Calculated properties

formula; symmetry; method; result
Hf5N4; R-3m; r²SCAN; "interband ε2 (3 eV) 5.4; interband ε2 (5 eV) 3.8"
Sr4Cu3Ag; Pmm2; r²SCAN; "interband ε2 (3 eV) 4.4; interband ε2 (5 eV) 1.8"
TbRuGa3; Pm-3m; r²SCAN; "interband ε2 (0.5 eV) 43; interband ε2 (0.75 eV) 25; interband ε2 (1 eV) 17; interband ε2 (1.25 eV) 18; interband ε2 (1.5 eV) 25; interband ε2 (2 eV) 22"
Sc6RuIn5; Cmmm; r²SCAN; "interband ε2 (3 eV) 16; interband ε2 (5 eV) 8.9"
TiCoPtZn; F-43m; r²SCAN; "interband ε2 (0.5 eV) 50; interband ε2 (0.75 eV) 17; interband ε2 (1 eV) 19; interband ε2 (1.25 eV) 18; interband ε2 (1.5 eV) 19; interband ε2 (2 eV) 26"
UBN; Cmcm; r²SCAN; "interband ε2 (3 eV) 11; interband ε2 (5 eV) 6.8"
BaAu4Ge2; C2/m; r²SCAN; "interband ε2 (0.5 eV) 34; interband ε2 (0.75 eV) 34; interband ε2 (1 eV) 27; interband ε2 (1.25 eV) 28; interband ε2 (1.5 eV) 22; interband ε2 (2 eV) 21"
HoFe2Si2; I4/mmm; r²SCAN; "interband ε2 (0.5 eV) 40; interband ε2 (0.75 eV) 32; interband ε2 (1 eV) 26; interband ε2 (1.25 eV) 22; interband ε2 (1.5 eV) 20; interband ε2 (2 eV) 15"
SrGaBi2; P4/nmm; r²SCAN+rVV10; "interband ε2 (3 eV) 16; interband ε2 (5 eV) 7.5"
SrNb7O9; P4/mmm; r²SCAN; "interband ε2 (0.5 eV) 9.5; interband ε2 (0.75 eV) 20; interband ε2 (1 eV) 21; interband ε2 (1.25 eV) 21; interband ε2 (1.5 eV) 17; interband ε2 (2 eV) 15"
La3CuAu3; Imm2; r²SCAN; "interband ε2 (0.5 eV) 74; interband ε2 (0.75 eV) 68; interband ε2 (1 eV) 42; interband ε2 (1.25 eV) 29; interband ε2 (1.5 eV) 22; interband ε2 (2 eV) 11"
Mg3Co2P2; Cmcm; r²SCAN; "interband ε2 (3 eV) 9.2; interband ε2 (5 eV) 7.2"
BaPdScSe3; P21/m; r²SCAN+rVV10; "interband ε2 (0.5 eV) 9.7; interband ε2 (0.75 eV) 3.7; interband ε2 (1 eV) 2.6; interband ε2 (1.25 eV) 3.0; interband ε2 (1.5 eV) 1.9; interband ε2 (2 eV) 2.0"
Sr3In2Ga4; C2/m; r²SCAN; "interband ε2 (3 eV) 14; interband ε2 (5 eV) 5.5"
Ca3Ni6RuB2; R-3m; r²SCAN; "interband ε2 (3 eV) 9.9; interband ε2 (5 eV) 7.2"
Mo8P5; Pm; r²SCAN; "interband ε2 (3 eV) 21; interband ε2 (5 eV) 11"
YMg5Ag6; P2/m; r²SCAN; "interband ε2 (0.5 eV) 107; interband ε2 (0.75 eV) 71; interband ε2 (1 eV) 48; interband ε2 (1.25 eV) 36; interband ε2 (1.5 eV) 25; interband ε2 (2 eV) 15"
Sc2NiCu; P4/mmm; r²SCAN; "interband ε2 (0.5 eV) 34; interband ε2 (0.75 eV) 16; interband ε2 (1 eV) 12; interband ε2 (1.25 eV) 8.7; interband ε2 (1.5 eV) 5.4; interband ε2 (2 eV) 7.3"
Ca5ScAg6; Cmmm; r²SCAN; "interband ε2 (3 eV) 3.4; interband ε2 (5 eV) 3.2"
Sr2Pt2Bi3; C2/m; r²SCAN+rVV10; "interband ε2 (3 eV) 11; interband ε2 (5 eV) 6.9"
Pd5Ag4Zn; P4/mmm; r²SCAN; "interband ε2 (0.5 eV) 14; interband ε2 (0.75 eV) 15; interband ε2 (1 eV) 17; interband ε2 (1.25 eV) 15; interband ε2 (1.5 eV) 15; interband ε2 (2 eV) 14"
Hf3Ni2Cu4; P-62m; r²SCAN; "interband ε2 (0.5 eV) 111; interband ε2 (0.75 eV) 70; interband ε2 (1 eV) 38; interband ε2 (1.25 eV) 32; interband ε2 (1.5 eV) 18; interband ε2 (2 eV) 15"
BaCuBi2; P4/nmm; r²SCAN+rVV10; "interband ε2 (3 eV) 13; interband ε2 (5 eV) 5.8"
Co; P6/mmm; r²SCAN; "interband ε2 (0.5 eV) 27; interband ε2 (0.75 eV) 39; interband ε2 (1 eV) 37; interband ε2 (1.25 eV) 39; interband ε2 (1.5 eV) 45; interband ε2 (2 eV) 28"